Computed values

## HfSiAs [P4/nmm]
DFT-r2SCAN results
magnetic moment per formula unit: 0.00 μB

## DyZrGa$_6$ [Fm$\bar{3}$m]
DFT-r2SCAN results
remark: 4f moments left out
total spin moment: 0.00 μB/formula unit

## W$_2$O$_2$(PO$_4$)(P$_2$O$_7$) [P2$_1$/c]
r2SCAN+U results
magnetic moment: 0.00 μB/formula unit

## PbS (lead monosulfide) [Pnma]
r2SCAN+rVV10 results
net moment: 0.00 μB/formula unit

## KV$_2$F$_7$ [Cmmm]
PBE+U results
total magnetic moment per formula unit: 0.00 μB

## LaSI (lanthanum sulfoiodide) [R$\bar{3}$m]
DFT-r2SCAN results
magnetic moment per formula unit: 0.00 μB

## Y$_3$Fe$_2$Ru$_4$ [P$\bar{1}$]
DFT-r2SCAN results
magnetic moment per formula unit: 6.01 μB

## NaAgAl$_2$O$_4$ [P$\bar{3}$m1]
r2SCAN+rVV10 results
net magnetic moment: 0.00 μB/formula unit

## Ir3Te8 [R-3]
r2SCAN+rVV10 results
magnetic moment per formula unit: 0.00 μB

## RbTlFeCrVO5(PO4) [C2/m]
DFT-r2SCAN results
magnetic moment: 0.00 μB per formula unit

## AgZnGaSe$_3$ [Cc]
DFT-r2SCAN results
net moment: 0.00 μB/formula unit

## Ho$_6$Bi$_2$ON [Fm$\bar{3}$m]
DFT-r2SCAN results
remark: 4f moments left out
magnetic moment: 0.00 μB per formula unit

## CaAl4O7 [C2/c]
r2SCAN+rVV10 results
net moment per formula unit: 0.00 μB

## Ba$_2$Zn$_2$Ga$_2$Cr$_7$Sn$_2$O$_{22}$ [P$\bar{3}$m1]
r2SCAN+U results
magnetic moment per formula unit: 14.00 μB

## CuBeSe2 [I-42d]
DFT-PBEsol results
total spin moment per formula unit: 0.00 μB

## Er$_2$Ir$_3$Ga [R$\bar{3}$m]
r2SCAN+SOC results
remark: another spin order may be lower
magnetic moment: 5.85 μB per formula unit

## In$_4$AsTe$_3$ [I4/mmm]
DFT-r2SCAN results
total magnetic moment: 0.00 μB/formula unit

## cubic CsSnCl3 [Pm-3m]
r2SCAN+rVV10 results
magnetic moment: 0.00 μB per formula unit

## La2Mg4CoCu [Amm2]
DFT-r2SCAN results
magnetic moment: 0.00 μB/formula unit

## γ-zirconium monohydride [P4$_2$/mmc]
DFT-r2SCAN results
magnetic moment: 0.00 μB/formula unit

## β-zinc tetraborate
DFT-HSE06 results
total spin moment: 0.00 μB per formula unit

## Cu$_2$CoGeSe$_4$ [I$\bar{4}$2m]
vdW-DF-cx results
total spin moment: 0.00 μB per formula unit

## Co$_2$FeGa [Fm$\bar{3}$m]
DFT-r2SCAN results
total spin moment: 5.2 μB/formula unit

## CeCo3B2 [P6/mmm]
rev-vdW-DF2 results
total magnetic moment: 0.00 μB per formula unit

## RuRh$_5$AsP$_2$ [Imm2]
DFT-r2SCAN results
magnetic moment: 0.00 μB per formula unit

## KTlMn$_2$Br$_6$ [C2/c]
r2SCAN+U+rVV10 results
total spin moment: 0.00 μB/formula unit

## CsReF8 [P422]
DFT-PBE results
net moment per formula unit: 0.00 μB

## AcMn$_2$PaO$_8$ [I$\bar{4}$]
r2SCAN+U results
magnetic moment: 0.00 μB per formula unit

## FeGaO3 [P63/mmc]
DFT-r2SCAN results
remark: not the ground state
magnetic moment per formula unit: 5.0 μB

## Cs$_3$Sr$_2$Cl$_7$ [I4/mmm]
DFT-r2SCAN results
net magnetic moment: 0.00 μB per formula unit

## Mg$_2$MnAs$_2$O$_8$ [P$\bar{1}$]
DFT-r2SCAN results
remark: another spin order may be lower
total magnetization per formula unit: 5.00 μ_B

## TiAu$_3$ [Pm$\bar{3}$m]
DFT-HSE06 results
remark: another spin order may be lower
total magnetic moment: 2.34 μB per formula unit